Computed values

Compound, Symmetry, Method, Real part of the dielectric function at 633 nm, Im(ε) at 633 nm
Co2NiGe, "I4/mmm, tetragonal", DFT (r2SCAN), -4.1, 22